Formula, Space group, Case, Theory, Remark, Result, experimental value
trigonal Ba2NiAg3Si2, P3m1, 6 GPa, DFT (PBEsol), -, average DOS within approximately ±0.2 eV of the Fermi level 0.427 states/eV per atom, -
tetragonal CsRbYb2P2, P4mm, -, r2SCAN+rVV10 shifted to the HSE06 gap, -, "long-wavelength index of refraction 2.61; optical dielectric constant 6.82; refractive index n (λ = 589 nm) 3.25; optical birefringence (λ → ∞) 0.063; Δn at 589 nm 0.198; E_onset (direct absorption, α = 1/μm) 1.66 eV", -
orthorhombic Cd3Zn2TeSe4, Imm2, -, r2SCAN+rVV10, -, formation energy -0.70 eV per atom, -
hexagonal CsTh6Al7Sn2Si9, P-6m2, -, DFT (r2SCAN), -, rigidity modulus 33 GPa; modulus of elasticity 86 GPa, -
monoclinic NiSn6Bi, C2/m, -, DFT (r2SCAN), -, D(E_F) with spin-orbit interaction 0.44 per eV per atom, -
pentahydroborite (CaB2O(OH)6·2H2O), -, -, r2SCAN+rVV10, -, energy above hull (E_hull) 0.0 meV per atom; cohesive energy (E_coh) 4.59 eV per atom; crystal density 2.11 g cm⁻³, density = 2 g/cm³ (pentahydroborite)
Ca2RuPtO6, C2/m, -, r2SCAN+SOC, -, magnetization M 0.20 μB per atom, -
orthorhombic La2Co2SnC, Immm, -, DFT (r2SCAN), -, orbital-resolved DOS at E_F for La 5d (eV⁻¹ per La atom) 1.02; orbital-resolved DOS at E_F for La 4f (eV⁻¹ per La atom) 0.085; orbital-resolved DOS at E_F for Co 3d (eV⁻¹ per Co atom) 0.92; orbital-resolved DOS at E_F for Sn 5s (eV⁻¹ per Sn atom) 0.019; orbital-resolved DOS at E_F for Sn 5p (eV⁻¹ per Sn atom) 0.35; orbital-resolved DOS at E_F for C 2p (eV⁻¹ per C atom) 0.25, -
amorphous Al0.56Ti0.38Si0.06O1.72, -, -, r2SCAN with HSE06's shift, a learned potential made the glass, theoretical Tauc bandgap E_g 4.237 eV; n(633 nm) 1.976, -
Ba4NTe2, I4/mmm, -, r2SCAN+rVV10, -, product of resistivity and electron mean free path along the least favourable axis 90.7 ×10⁻¹⁶ Ω m², -
orthorhombic Y3BiO7, Cmcm, negative charge carriers (e⁻), r2SCAN+SOC, -, thermopower at 900 K for a doping level of 1e+18 cm⁻³ -598 μV K⁻¹; thermopower at 900 K for a doping level of 1e+19 cm⁻³ -400 μV K⁻¹; thermopower at 900 K for a doping level of 1e+20 cm⁻³ -212 μV K⁻¹; thermopower at 900 K for a doping level of 1e+21 cm⁻³ -68 μV K⁻¹, -
orthorhombic Ti2MnRh3, Cmmm, -, DFT (r2SCAN), -, colour parameter L* 77; a* coordinate in CIELAB color space 1; CIELAB b* -3; chroma C* 3, -
B20 RhSi, P2_13, -, the RPA on formation and cohesion (on r2SCAN's orbitals), -, ACFDT-RPA formation energy -0.73 eV per atom; RPA atomization energy per atom 5.79 eV per atom, formation enthalpy = -122.17 kJ/mol
Sc4AlGeN2, P-6m2, -, DFT (r2SCAN), -, ε′(633 nm) 0.05; imaginary part of the dielectric function at 633 nm 11, -
cubic SrCaY4O8, F-43m, -, MACE-MPA-0 (machine-learned potential), -, V/N 16.7 Å3/atom, -
trigonal Cs2PtC2, P-3m1, -, r2SCAN shifted to the HSE06 gap, -, "long-wavelength index of refraction 2.46; optical dielectric constant 6.06; optical birefringence (λ → ∞) 1.173; Δn at 589 nm 4.523; E_onset (direct absorption, α = 1/μm) 2.00 eV; theoretical absorption edge offset above E_g 0.07 eV", -